DFT results

Crystal	Symmetry	Method	Result
Mg2RuCd	Fm-3m, #225	r2SCAN+rVV10	unit cell volume 267.5 Å³; number of formula units Z 4
CoPt3	R-3m, #166	DFT-r2SCAN	cell volume (hexagonal axes, Z = 3) 173.2 Å³
YPO	Pnma, #62	DFT-r2SCAN	unit cell volume 174.2 Å³; number of formula units Z 4; volume per atom 14.52 Å³
Nb2Ru3Sn2	R3m, #160	DFT-PBEsol	volume of the unit cell (hexagonal axes) 361.6 Å³; number of formula units Z 3
Ca2PI	R-3m, #166	DFT-PBEsol	conventional cell volume (hexagonal axes, 12 atoms) 343.6 Å³
CsOs8Si6As2	P4/mmm, #123	DFT-r2SCAN	volume of the unit cell (17 atoms) 277.4 Å³
Nb2MoRu	P4/mmm, #123	DFT-r2SCAN	volume of the conventional unit cell (4 atoms) 64.92 Å³
FeTiTe	F-43m, #216	DFT-PBEsol	unit cell volume (12 atoms) 195.7 Å³